Simulation summary

Compound  Space group  Case  Theory  Remark  Result
MgIr2Sn2  P-3m1  -  PBEsol  -  resistivity times mean free path, ρλ (in the basal plane) 11.27 10⁻¹⁶ Ω m²; resistivity times mean free path, ρλ (along c) 19.54 10⁻¹⁶ Ω m²; Poisson's ratio (Hill average) 0.320; longitudinal speed of sound in a polycrystal 4.328 km/s; transverse speed of sound in a polycrystal 2.227 km/s; elastic Debye temperature 280.0 K
non-crystalline As16Te31Se53 (at.%)  -  -  r2SCAN+rVV10  -  density 4.925 g/cm³; Young's modulus 16.089 GPa; mean coordination 2.257; mean bond length 2.541 Å
lanthanum sulfide  P-3m1  -  r2SCAN  without LO-TO splitting  highest zone-center phonon 265 cm-1
low quartz (silica)  -  Mg–Ga defect pair (Mg_Si–Ga_Si)  r2SCAN  -  binding energy (positive if they attract) (Ga_Si(-1) + Mg_Si(-1) → Ga_Si–Mg_Si(-2)) -0.50 eV
Sc5Y3N8  R-3m  -  r2SCAN0  -  calculated band gap 1.86 eV
BaMnBiF  P4/nmm  -  r2SCAN+rVV10  -  energy above hull 0.0 meV/atom; cohesive energy 4.26 eV/atom; density 6.96 g/cm³; formation energy with spin-orbit coupling -1.959 eV/atom
Rh3Ir5Sb8Se6S2  P1  -  r2SCAN  -  formation energy -0.58 eV/atom
ScMg2Rh(101)  I4/mmm  terminated by Mg over Sc  r2SCAN  -  work function 3.58 eV
Mg2Pd3Ga  Cmmm  -  r2SCAN  -  width of hyperbolic range 0.00 eV; mean interband ε2 from 800 to 2500 nm 13
Cs3IBr2  P-3m1  -  r2SCAN+rVV10  -  field gradient Vzz (I) 2.13 ×10²¹ V/m²; field gradient's asymmetry (I) 0.00; quadrupole coupling size (I) 35.4 MHz; highest NQR line (I) 10.6 MHz; field gradient Vzz (Br) -0.53 ×10²¹ V/m²; field gradient's asymmetry (Br) 0.00
manganese bismuth selenide  Fd-3m  -  r2SCAN+rVV10  -  band centre from the valence band top (filled shells, Se 4p) -2.17 eV
Sr3La4O9  Cc  holes  r2SCAN+SOC  -  Seebeck coefficient at 900 K (doping 1e+18 per cm³) 819 μV/K; Seebeck coefficient at 900 K (doping 1e+19 per cm³) 621 μV/K; Seebeck coefficient at 900 K (doping 1e+20 per cm³) 423 μV/K; Seebeck coefficient at 900 K (doping 1e+21 per cm³) 228 μV/K
Ti4AlC2Se  P-6m2  -  r2SCAN  -  formation energy -0.98 eV/atom
Ca3C3Se  P1  at 600 K  r2SCAN  -  lattice thermal conductivity (a) 1.6 W/(m K); lattice thermal conductivity (b) 1.6 W/(m K); lattice thermal conductivity (c) 1.7 W/(m K)
Cd4BeS5(100)  I-4  terminated by Cd over S, from the bulk band edges  HSE06  -  surface electron affinity 4.10 eV
Ba2NbO3N  Cmcm  -  r2SCAN  -  electron effective mass 0.32 m_e
Li2AgAsS4  I-42m  -  MACE-MPA-0+D3(BJ) (machine-learned potential)  without LO-TO splitting  highest zone-center phonon 415 cm-1
Tl3Sc3PaS8  R-3m  -  r2SCAN+rVV10  -  vibrational free energy (50 K) 31 meV/atom; vibrational free energy (100 K) 25 meV/atom; vibrational free energy (200 K) 3 meV/atom; vibrational free energy (298 K) -29 meV/atom; vibrational free energy (600 K) -171 meV/atom; vibrational free energy (1000 K) -419 meV/atom
AgCuHgGeS4  I-4  Sr replacing Ag (Sr_Ag), in the growth that favours it most  r2SCAN with HSE06 band edges  -  formation energy with Fermi level at valence band top (charge +1) 0.81 eV; formation energy with Fermi level at valence band top (charge 0) 1.85 eV
film of tetragonal TiAl3 (112) on monoclinic Ga2S3 (010)  -  -  r2SCAN+rVV10  -  shortest distance across 2.28 Å
C6H6N4O8  P-1  -  r2SCAN+rVV10  -  electron mass (at 24° from [1−11]) 10 m_e; electron mass (at 7° from [11−1]) 16 m_e; electron mass (at 8° from [1−1−1]) 30 m_e
ScNb3O6  P-62m  -  r2SCANh  -  electronic permittivity 8.83; lowest optical vibration at Γ 227 cm⁻¹; highest vibration at Γ, with the longitudinal shift 740 cm⁻¹
ordered Mg0.125Zn0.875O  P3m1  Li replacing Mg (Li_Mg), in the growth that favours it most  r2SCAN with HSE06 band edges  further charges may be stable  formation energy with Fermi level in mid gap 0.66 eV
Na2PtH2F8  C2/m  -  HSE06  -  calculated band gap 4.77 eV